DFT results

BaSn₂ (space group No. 164); r²SCAN with spin-orbit coupling; energy gap at the r²SCAN level with spin–orbit interaction 0.00 eV